Computed values

Calculations on the (311) surface of Sm-Rh-In compound Sm₄RhIn (space group F-43m) with r2SCAN meta-GGA yield an E_surf of 1.11 J m⁻².

Calculations on NaLiCa₂Cl₆ (sodium lithium calcium chloride) (space group R3) with HSE06 hybrid DFT yield a calculated smallest valence-to-conduction band separation at the same k-point of 7.16 eV and a calculated band gap with SOC of 7.14 eV.

With r2SCAN meta-GGA, we obtain for CuInO₅P (space group Pnma) (600 K) a constant-volume heat capacity of 3.10 MJ/(m³ K).

With HSE06 hybrid DFT, we obtain for C17H12N2 (space group P-1) a calculated smallest valence-to-conduction band separation at the same k-point of 3.64 eV and a calculated band gap with SOC of 3.55 eV.

With r2SCAN meta-GGA, we obtain for La2CuS4 (space group P21/c) (at 300 K) an a-axis lattice thermal conductivity of a single 100 nm grain of 0.49 W m⁻¹ K⁻¹, an intragranular κ_lat along the b axis (grain size 100 nm) of 0.57 W m⁻¹ K⁻¹ and a grain-interior phonon thermal conductivity parallel to c at 100 nm grain size of 0.52 W m⁻¹ K⁻¹.

With HSE06 hybrid DFT, we obtain for BaSrRhAs (barium strontium rhodium arsenide) (space group Amm2) a calculated smallest valence-to-conduction band separation at the same k-point of 0.50 eV, a calculated band gap with SOC of 0.10 eV and a calculated lowest direct energy gap with spin–orbit effects of 0.51 eV.

Calculations on the Mn-Pd-In compound MnPd₉In₂ (space group P4/mmm) with r2SCAN meta-GGA yield an elastic tensor component C11 of 194 GPa, an elastic tensor component C12 of 142 GPa, an elastic tensor component C13 of 147 GPa, an elastic tensor component C33 of 192 GPa, an elastic tensor component C44 of 74.0 GPa and an elastic tensor component C66 of 69.7 GPa.

With r2SCAN+rVV10 with HSE06 band edges, we obtain for Pc Ag2ZnSiS4(010) on Pmn21 Ag3AsS4(010) a valence-band offset (Ag₂ZnSiS₄ minus Ag₃AsS₄) of -0.180 eV and a conduction-band offset (Ag₂ZnSiS₄ minus Ag₃AsS₄) of 1.21 eV.

With PBEsol, with HSE06's band energies, we obtain for KMgP (space group P4/nmm) a share of electron resistivity from LA and TA phonon scattering (nearest 5%) of 0.00 %, a momentum relaxation time τm of electrons of 28 fs, a mobility of electrons along the most favourable axis, calculated with full matrix elements of 230 cm² V⁻¹ s⁻¹, a magnitude of the thermoelectric power α for electron doping of 10¹⁸ cm⁻³ within that model of 270 uV/K, an n-type density-of-states effective mass from HSE06 bands of 0.23 mₑ and an ab-plane electron mobility μe for tetragonal, trigonal or hexagonal symmetry of 230 cm² V⁻¹ s⁻¹.

With HSE06 with spin–orbit coupling, we obtain for SnMg₂SiAs₄ (space group I-4) an undoped electrical conductivity over relaxation time at 900 K of 5.2e-05 ×10¹⁸ per Ω m s.

Calculations on Zn on Mg's site in Mg3ZnSe4 (space group P-43m) (in the growth that favours it most) with r2SCAN+rVV10 with HSE06 band edges yield a formation energy in the +2 charge state with the Fermi level at the valence band maximum of 0.70 eV and a formation energy in the 0 charge state with the Fermi level at the valence band maximum of 0.02 eV.

Calculations on hole carriers in Fe(C₄H₄N₈)(SCN)₂·2H₂O (space group P-1) with r2SCAN with spin–orbit coupling (remark: The undoped crystal's own electrons and holes change the coefficient by 10 μV/K or more up to 10¹⁹ per cm³ at 600 K and up to 10²⁰ at 900 K, and the second set's often at heavier doping and lower temperature too. Those values hang on the gap, and on giving electrons and holes the same relaxation time. r2SCAN usually makes a gap too narrow; The holes are so heavy that they may hop rather than move in bands, which the calculation assumes) yield a S (300 K, doping 1e+18 cm⁻³) of 740 uV/K, a S (300 K, doping 1e+19 cm⁻³) of 542 uV/K, a S (300 K, doping 1e+20 cm⁻³) of 343 uV/K and a S (300 K, doping 1e+21 cm⁻³) of 138 uV/K.

With r2SCAN with HSE06 band edges, we obtain for a missing N atom (VN) in orthorhombic tritantalum pentanitride (Wyckoff position 8f (0, 0.05, 0.12), chemical potentials set by the host's decomposition products) (remark: further charges may be stable) a defect formation energy at mid-gap of 0.00 eV.

Calculations on Ca₃Zn₂Si₄ (calcium zinc silicide) (space group C2/m) with r2SCAN meta-GGA yield an ε″ (interband, 3 eV) of 12 and an ε″ (interband, 5 eV) of 7.2.

With r2SCAN+rVV10, we obtain for a-Hf₀.₄Ta₀.₂₃Te₀.₃₇Ox (remark: a learned potential made the glass) a density of 7.29 g/cm3.

With HSE06 hybrid DFT, we obtain for Mg₂CdZnTe₄ (magnesium cadmium zinc telluride) (space group Cm) a calculated energy band gap of 2.29 eV.

With r2SCAN+rVV10 with HSE06 band edges, we obtain for a Ni atom occupying a Ge lattice site (NiGe) in Ge₄Te₃Se (space group R3m) (9b (0.16 0.84 0.33), allowed μi giving the lowest defect E_form) a formation energy in the +1 charge state with the Fermi level at the valence band maximum of 0.69 eV, a formation energy in the 0 charge state with the Fermi level at the valence band maximum of 0.42 eV, a formation energy in the -1 charge state with the Fermi level at the valence band maximum of 0.73 eV and a formation energy in the -2 charge state with the Fermi level at the valence band maximum of 0.82 eV.

Calculations on TaSb₃O₈ (space group P1) with r2SCAN meta-GGA yield a splitting of the top two valence bands of 0.04 eV.

With r2SCAN meta-GGA, we obtain for Y₂MgS₄ (yttrium magnesium sulfide) (space group Cmc2₁) a mean LO phonon frequency ωLO of 41 meV.

Calculations on AgPu(PO4)2 (space group P-1) with r2SCAN+U yield a mean Bader atomic volume of silver of 18.9 Å^3, a mean Bader atomic volume of plutonium of 16.3 Å^3, a mean Bader atomic volume of phosphorus of 2.9 Å^3 and a mean Bader atomic volume of oxygen of 16.1 Å^3.

With DFT-LDA, we obtain for a neutral K vacancy (14-fold site) in K5AgO2Cl2 (space group Cmmm) (30-atom cell) a net spin magnetization integrated over the cell of 1 Bohr magnetons and a maximum spin magnetic moment on a single atom of 0.182 Bohr magnetons.

Measurements on Cd (phase not stated) find a mean surface energy of 0.67 J/m² (573 K). Calculations on the hcp elemental cadmium (10-11) surface (Cd termination above Cd) with r2SCAN meta-GGA yield an E_surf of 0.66 J m⁻².

Calculations on NbMoPd4 (space group Pmmm) with r2SCAN meta-GGA yield a reflection dip wavelength λ_dip of 480 nm and a reflectivity at the dip of 56 %.

With r2SCAN meta-GGA, we obtain for the Ca-Mg-Pd compound CaMgPd₂ (space group P4/mmm) a mean Bader atomic volume of calcium of 13.2 Å^3, a mean Bader atomic volume of magnesium of 5.8 Å^3 and a mean Bader atomic volume of palladium of 27.5 Å^3.